DFT (r2SCAN) gives AgY5 [#12] a shear modulus G of 26.9 GPa, a modulus of elasticity of 66.7 GPa, a Poisson ratio (ν) of 0.24, a mass per unit volume of 5.03 g/cm^3, a K of 42.6 GPa and a universal elastic anisotropy (A_U) of 0.52.

DFT (r2SCAN) gives AgCoH6Rb2 [#164] a shear modulus G of 12.3 GPa, a modulus of elasticity of 31.6 GPa, a Poisson ratio (ν) of 0.28, a mass per unit volume of 3.77 g/cm^3, a K of 22.3 GPa and a universal elastic anisotropy (A_U) of 5.5.

DFT (r2SCAN) gives orthorhombic BaH2 a shear modulus G of 18.1 GPa, a modulus of elasticity of 45.5 GPa, a Poisson ratio (ν) of 0.26, a mass per unit volume of 4.17 g/cm^3, a K of 30.7 GPa and a universal elastic anisotropy (A_U) of 0.07. Experimentally, it has a density of 4.16 g/cm³.

DFT (r2SCAN) predicts that TiVBe4 [F-43m] has a shear modulus G of 129 GPa and a modulus of elasticity of 294 GPa.

DFT (r2SCAN) gives CaF4Sr [#166] a shear modulus G of 37.6 GPa, a modulus of elasticity of 97.6 GPa, a Poisson ratio (ν) of 0.30, a mass per unit volume of 3.81 g/cm^3, a K of 81.1 GPa and a universal elastic anisotropy (A_U) of 0.22.

DFT (r2SCAN) predicts that Li2O3Ta [#71] has a shear modulus G of 107 GPa, a modulus of elasticity of 262 GPa, a Poisson ratio (ν) of 0.22, a mass per unit volume of 7.38 g/cm^3, a K of 144 GPa and a universal elastic anisotropy (A_U) of 0.95.

DFT (r2SCAN) predicts that Co2La4Mg3 [#10] has a shear modulus G of 17 GPa and a modulus of elasticity of 43 GPa.

DFT (r2SCAN) gives CoRh2 [#62] a shear modulus G of 107 GPa and a modulus of elasticity of 279 GPa.